Computed values

r2SCAN+rVV10 run on Ba₈RhP₃Cl₄ [R-3m, rhombohedral] finished: hull distance = 0.0 meV atom⁻¹, atomisation energy per atom = 4.29 eV per atom, density = 4.36 g/cm^3
r2SCAN+U run on Ag2PuO4 [Cmmm] finished: hull distance = 134 meV atom⁻¹, density = 6.74 g/cm^3
r2SCAN meta-GGA run on Gd₂H₄Te [R-3m, rhombohedral] finished: hull distance = 15 meV atom⁻¹, atomisation energy per atom = 3.75 eV per atom, density = 7.41 g/cm^3, formation energy per atom including spin-orbit coupling = -0.940 eV per atom
r2SCAN meta-GGA run on La4Ge3S12 [R3c] finished: hull distance = 0.0 meV atom⁻¹, atomisation energy per atom = 4.86 eV per atom, density = 4.26 g/cm^3; vs experimental value: density = 4.29 g/cm³ (Ge3La4S12 type, directly measured density)
r2SCAN+rVV10 run on FrRbS₂ [Imm2, orthorhombic] finished: hull distance = 30 meV atom⁻¹, density = 3.82 g/cm^3, formation energy per atom including spin-orbit coupling = -1.064 eV per atom
r2SCAN+rVV10 run on C₆H₁₂O₂N₂ [P-1, triclinic] finished: hull distance = 61 meV atom⁻¹, atomisation energy per atom = 4.47 eV per atom, density = 1.45 g/cm^3
r2SCAN meta-GGA run on PdSe [P42/mbc] finished: hull distance = 0.0 meV atom⁻¹, atomisation energy per atom = 3.70 eV per atom, density = 7.66 g/cm^3; vs experimental value: PdSe (P42/m): density = 7.8 g/cm³
r2SCAN+rVV10 run on Rb2NaBi [P63/mmc] finished: hull distance = 0.0 meV atom⁻¹, atomisation energy per atom = 1.84 eV per atom, density = 3.94 g/cm^3, formation energy per atom including spin-orbit coupling = -0.499 eV per atom
r2SCAN meta-GGA run on K₂HgPdF₆ [P2₁/c, monoclinic] finished: hull distance = 23 meV atom⁻¹, atomisation energy per atom = 3.29 eV per atom, density = 4.76 g/cm^3, formation energy per atom including spin-orbit coupling = -2.132 eV per atom
r2SCAN+U run on KGe₂V₃O₉ [P6₃/mmc, hexagonal] finished: hull distance = 0.0 meV atom⁻¹, density = 3.90 g/cm^3
r2SCAN+rVV10 run on YAg3Cl6 [R-3] finished: hull distance = 28 meV atom⁻¹, atomisation energy per atom = 3.63 eV per atom, density = 4.22 g/cm^3
r2SCAN meta-GGA run on CuReO₃F₂ [P2₁/m, monoclinic] finished: hull distance = 35 meV atom⁻¹, atomisation energy per atom = 4.86 eV per atom, density = 6.14 g/cm^3, formation energy per atom including spin-orbit coupling = -1.748 eV per atom
r2SCAN+rVV10 run on CsYTe₂ [R-3m, rhombohedral] finished: hull distance = 0.0 meV atom⁻¹, atomisation energy per atom = 4.20 eV per atom, density = 5.09 g/cm^3, formation energy per atom including spin-orbit coupling = -1.664 eV per atom
r2SCAN+U run on monoclinic bismuth manganese trioxide [C2/c, monoclinic] finished: hull distance = 23 meV atom⁻¹, formation energy per atom including spin-orbit coupling = -1.594 eV per atom
r2SCAN+rVV10 run on KI₂ [C2/m, monoclinic] finished: hull distance = 27 meV atom⁻¹, atomisation energy per atom = 2.39 eV per atom, density = 3.54 g/cm^3, formation energy per atom including spin-orbit coupling = -1.103 eV per atom
r2SCAN+rVV10 run on Cs2MoO2S2 [P21/c] finished: hull distance = 7 meV atom⁻¹, atomisation energy per atom = 4.53 eV per atom, density = 3.85 g/cm^3